DFT results

orthorhombic cobalt niobate (CoNb2O6) (Pbcn) by BLYP → unit cell volume 430.2 Å³, number of atoms in the cell 36
CrNbO5 (P1) by r2SCAN+U+rVV10 → unit cell volume 847.0 Å³, number of formula units Z 10, volume per atom 12.10 Å³
Au7Ag2 (P-31m) by r2SCAN → unit cell volume (Z = 1) 157.2 Å³, volume per atom 17.47 Å³
rhombohedral BiAlO3 (R3m) by PBEsol → unit cell volume (hexagonal axes, Z = 3) 166.5 Å³
tetragonal SrCa2NSb (P4/mmm) by GAM → unit cell volume 129.3 Å³, number of formula units Z 1
monoclinic calcium thiogallate (CaGa2S4) (P2_1/c) by HSE06 → unit cell volume 1287 Å³, number of formula units Z 8
tetragonal ZrTi2N3 (I4/mmm) by PBEsol → unit cell volume (12 atoms) 123.2 Å³
monoclinic CaAuGaO4 (P2_1/c) by r2SCAN → unit cell volume (28 atoms) 348.3 Å³
tetragonal TiVCN (P4mm) by PBEsol → unit cell volume 72.62 Å³, number of atoms in the cell 8, volume per atom 9.078 Å³
trigonal TiPtS2Se2 (P-3m1) by rev-vdW-DF2 → unit cell volume (Z = 2) 241.5 Å³
B4N2PSb (Cm) by r2SCAN → unit cell volume (Z = 2) 184.9 Å³
ScMo2O6 (P42/mnm) by r2SCAN → unit cell volume (18 atoms) 206.8 Å³
tetragonal Ca4GeTeSe4 (I4/m) by r2SCAN → unit cell volume 535.1 Å³, number of formula units Z 2
monoclinic KTiO3 (C2/m) by HSE06 → unit cell volume (Z = 4) 246.1 Å³
monoclinic HfNiGe2Si2 (C2) by PBEsol → unit cell volume 182.0 Å³, number of atoms in the cell 12
orthorhombic Co3Pd2Ga8 (Cmmm) by r2SCAN → unit cell volume (26 atoms) 384.3 Å³
rhombohedral Sc3AlO6 (R3) by PBE → unit cell volume (hexagonal axes, 30 atoms) 332.1 Å³
Ce2O2Te (P-3m1) by SevenNet-l3i5 (machine-learned potential) → unit cell volume (5 atoms) 106.4 Å³
orthorhombic Mn2CrVO8 (Immm) by r2SCAN+U → unit cell volume 228.5 Å³, number of formula units Z 2
tausonite (strontium titanate) by PBEsol → unit cell volume 59.00 Å³, number of atoms in the cell 5, volume per atom 11.80 Å³
rhombohedral La2GaInO6 (R-3) by MACE-MPA-0 (machine-learned potential) → unit cell volume (hexagonal axes) 397.3 Å³, number of formula units Z 3, volume per atom 13.24 Å³
tetragonal BaSnTi2O6 (P4/mmm) by r2SCAN → unit cell volume 123.9 Å³, number of atoms in the cell 10, volume per atom 12.39 Å³
monoclinic Ag2HgSnSe2S2 (C2) by HSE06 → unit cell volume 424.5 Å³, number of atoms in the cell 16
monoclinic ordered NbAs0.375P0.625 (Cm) by PET-OMat-S (machine-learned potential) → unit cell volume 537.6 Å³, number of atoms in the cell 32
RbNaSb2O4 (C2) by r2SCAN → unit cell volume 325.6 Å³, number of atoms in the cell 16, volume per atom 20.35 Å³
hexagonal SrZn2 (P6_3/mmc) by PBEsol → unit cell volume 256.3 Å³, number of atoms in the cell 12
ZrTaAlC (P63mc) by r2SCAN → unit cell volume (Z = 2) 125.0 Å³
rhombohedral SrTe2O6 (R3) by r2SCAN+D3(BJ) → unit cell volume (hexagonal axes) 401.2 Å³, number of formula units Z 3
RuRh (P2/m) by PET-OMat-S (machine-learned potential) → unit cell volume (Z = 3) 83.42 Å³
trigonal SrCa2As2 (P-3m1) by PET-OMAD-S (machine-learned potential) → unit cell volume 148.1 Å³, number of atoms in the cell 5, volume per atom 29.62 Å³
rhombohedral Ga3Al2Sb2As3 (R3m) by PBE → unit cell volume (hexagonal axes) 791.9 Å³, number of formula units Z 3
tetragonal HoCuAsO (P4/nmm) by r2SCAN → unit cell volume 128.3 Å³, number of formula units Z 2